Calculated properties

ordered BaInAs0.25P0.75 (#6) was studied in HSE06 (remark: doubtful: it includes the strain energy of another functional's geometry), where its formation energy referenced to the Pnma phases of BaInP and BaInAs equals 1.414 meV per atom.